Calculated properties

crystal & symmetry & case & theory & remark & result \\
\hline
trigonal Sc$_{3}$YAl$_{8}$ & P3m1 & - & PET-OMat-S (machine-learned potential) & - & lowest optical phonon at the zone centre (negative if imaginary) 131.7 cm⁻¹ \\
LiNb3O8 & Cmcm & interstitial H, in the growth that favours it most & r2SCAN with HSE06 band edges & further charges may be stable & formation energy with Fermi level in mid gap -0.68 eV \\
monoclinic Be$_{2}$(AsO$_{4}$)(OH)·2H$_{2}$O & P2$_{1}$/c & - & r2SCAN+rVV10 & - & electron mass within layers 0.58 m_e; electron density of states mass 0.57 m_e; effective density of conduction states at 300 K 1.1e+19 per cm³; distance to the next conduction band 0.89 eV; hole mass 9.4 m_e; hole mass within layers 8.0 m_e \\
tetragonal K$_{4}$LaPu$_{3}$O$_{12}$ & I4/mmm & - & r2SCAN meta-GGA & - & volume 16.2 Å³/atom \\
LuFe2Si2 & I4/mmm & - & r2SCAN meta-GGA & - & volume 15.0 Å³/atom \\
As2TeSe2 & R3m & electrons & HSE06+SOC & - & highest power factor over relaxation time (with a coefficient of at least 100 microvolt per K, 300 K) 9.4 ×10¹⁰ W/(m K² s) \\
rhombohedral CuFe$_{2}$(PO$_{4}$)$_{3}$ & R$\bar{3}$c & - & r2SCAN+U & - & electron mass (in the ab plane) 6.0 m_e; electron mass (along c) 3.0 m_e \\
CsMg4PAs2 & P4/mmm & at 3 GPa & DFT (PBEsol) & - & lowest optical phonon at the zone centre (negative if imaginary) 62.19 cm⁻¹ \\
tetragonal PaOTe & P4/nmm & - & r2SCAN+rVV10 & - & volume 21.8 Å³/atom \\
cubic YbAu$_{2}$In & Fm$\bar{3}$m & - & r2SCAN meta-GGA & - & bulk modulus 85 GPa \\
tetragonal Ba$_{5}$Hf$_{4}$S$_{13}$ & I4/mmm & calcium at the barium position (site 2 of 3), 1 in every 10 substituted & r2SCAN meta-GGA & - & lattice constant a 4.984 Å; lattice constant c 45.61 Å; change in volume per atom -0.098 % \\
Y4PtAl3 & Pmm2 & neutral Y vacancy (next to 6 Al and 1 Pt), 32-atom cell, from the pure elements & r2SCAN+SOC & doubtful: it includes the strain energy of another functional's geometry & formation energy 2.84 eV \\